DFT results

According to phonons alone in r2SCAN, at 300 K, Sc₂PtZn (#225) has an electron λ_mfp (300 K, r2SCAN) of 4.7 nm.

According to phonons alone in r2SCAN, at 300 K, Mg2Rh3Al2 (I4/mmm) has an electron λ_mfp (300 K, r2SCAN) of 74.0 nm.